- Ba5P5I3 (C2/m): HSE06 theoretical energy gap 0.0 eV
- niobium diboride (R-3m), on the lattice of MoB2: HSE06 theoretical energy gap 0.0 eV [expt.: unstrained NbB2 (phase not stated): band gap 0 eV (metallic, no gap)]
- CuAg2SbSe4 (I-42m): HSE06 theoretical energy gap 0.0 eV
- SbNOF6 (P-1): HSE06 theoretical energy gap 5.2 eV
- AlZn2CuSe4 (I-4): HSE06 theoretical energy gap 2.2 eV
- Ba3As2P (P-62m): G0W0 with spin-orbit coupling theoretical energy gap 1.2 eV
- Si2CGe (P3m1): r2SCAN+SOC theoretical energy gap 0.0 eV
- iron trialuminide (P4_2/mnm), on the lattice of FeIn3: optB88-vdW theoretical energy gap 0.5 eV
- RbMnP (P4/nmm): r2SCAN+rVV10 theoretical energy gap 1.2 eV
- AuNiAg2 (P4/mmm): r2SCAN theoretical energy gap 0.0 eV
- Sn2MnY6, thin film exposing the (10-10) face, about 14 Å thick (on the ordered crystal's own axes): HSE06 theoretical energy gap 0.0 eV
- AlGa2N2P (Imm2), +2.4% biaxial strain in the (001) plane, other dimensions held: r2SCAN0 theoretical energy gap 1.9 eV